| Formula | Symmetry | System | Method | Result |
|---|---|---|---|---|
| Zr2TiIr2In3 | #38 | - | PBEsol+DMFT | electronic specific-heat coefficient γ 7.248 mJ/(mol K²) |
| Ba2ZnBi3 | #25 | - | r2SCAN+rVV10 | E_hull 109 meV atom⁻¹; cohesive energy Ec 2.99 eV atom⁻¹; Fermi-level density of states 0.54 per eV per atom; unrenormalized Sommerfeld coefficient γ0 7.62 mJ/(mol K²); mass density 7.28 g/cc; ΔHf (incl. SOC) -0.690 eV atom⁻¹ |
| SrCuIn5 | #65 | - | PET-MAD, harmonic, at constant volume, on a structure that the potential relaxed and DFT didn't | harmonic phonon heat capacity at 298 K calculated with a machine-learned potential 170.8 J/(mol K) |
| Y4InCBi | #63 | - | r²SCAN | E_hull 59 meV atom⁻¹; cohesive energy Ec 4.87 eV atom⁻¹; Fermi-level density of states 0.11 per eV per atom; unrenormalized Sommerfeld coefficient γ0 1.82 mJ/(mol K²); mass density 6.17 g/cc; ΔHf (incl. SOC) -0.746 eV atom⁻¹ |
| CaTaWO6 | #102 | - | r2SCAN+U | S_vib at 50 K 10.8 J/(mol K); S_vib at 100 K 42.3 J/(mol K); S_vib at 200 K 112.5 J/(mol K); S_vib at 298 K 173.7 J/(mol K); S_vib at 600 K 307.8 J/(mol K); S_vib at 1000 K 416.7 J/(mol K) |
| WCo2Al | #123 | (110) surface plane, 3.8 Å thick film | PBEsol+DMFT | electronic specific-heat coefficient γ 9.752 mJ/(mol K²) |
| Ba2Sc2Ge2O | #139 | - | r2SCAN+rVV10 | E_hull 0.0 meV atom⁻¹; cohesive energy Ec 4.99 eV atom⁻¹; Fermi-level density of states 0.011 per eV per atom; unrenormalized Sommerfeld coefficient γ0 0.21 mJ/(mol K²); mass density 5.10 g/cc |
| YCr2Si2 | #139 | +2% biaxial (001) strain at constant perpendicular cell length | PBEsol+DMFT | electronic specific-heat coefficient γ 78.35 mJ/(mol K²) |
| Ca7MgZn2 | #139 | - | r²SCAN | E_hull 84 meV atom⁻¹; cohesive energy Ec 1.96 eV atom⁻¹; Fermi-level density of states 0.72 per eV per atom; unrenormalized Sommerfeld coefficient γ0 17.1 mJ/(mol K²); mass density 2.12 g/cc |
| La2MgGa3 | #69 | - | r²SCAN | E_hull 90 meV atom⁻¹; cohesive energy Ec 3.61 eV atom⁻¹; Fermi-level density of states 0.63 per eV per atom; unrenormalized Sommerfeld coefficient γ0 8.88 mJ/(mol K²); mass density 5.68 g/cc |
| CuMn2O5 | #9 | - | r2SCAN+U | E_hull 57 meV atom⁻¹; Fermi-level density of states 0.02 per eV per atom; unrenormalized Sommerfeld coefficient γ0 0.48 mJ/(mol K²); mass density 5.45 g/cc |
| ZrCo2Ge2 | I4/mmm | - | r²SCAN | E_hull 47 meV atom⁻¹; cohesive energy Ec 5.00 eV atom⁻¹; Fermi-level density of states 0.48 per eV per atom; unrenormalized Sommerfeld coefficient γ0 5.70 mJ/(mol K²); mass density 8.08 g/cc |
| Ag3Mg2SnS6 | C2/m | - | r²SCAN | E_hull 69 meV atom⁻¹; cohesive energy Ec 3.43 eV atom⁻¹; Fermi-level density of states 0.49 per eV per atom; unrenormalized Sommerfeld coefficient γ0 13.8 mJ/(mol K²); mass density 4.97 g/cc; ΔHf (incl. SOC) -0.674 eV atom⁻¹ |
| YMgInS4 | Imma | - | r²SCAN | S_vib at 50 K 20.3 J/(mol K); S_vib at 100 K 65.1 J/(mol K); S_vib at 200 K 149.1 J/(mol K); S_vib at 298 K 210.0 J/(mol K); S_vib at 600 K 326.2 J/(mol K); S_vib at 1000 K 414.4 J/(mol K) |
| ZnH2 | #122 | - | r2SCAN, harmonic | ratio of upper to lower edge energy of the lowest-energy phonon gap with the r2SCAN meta-GGA (taken as 1 if gapless) 2.09; r2SCAN ZPE 140.7 meV atom⁻¹; harmonic vibrational entropy at 298 K from r2SCAN 51.6 J/(mol K) |
| CuInO(AsO4) | Pnma | - | PET-OMat, harmonic, on a structure that the potential relaxed and DFT didn't | upper-to-lower edge frequency ratio of the lowest phonon band gap (machine-learning potential, 1 if no gap) 1.03; zero-point energy from a machine-learned potential 63.9 meV atom⁻¹; vibrational entropy at 298 K from a machine-learning potential 180.0 J/(mol K) |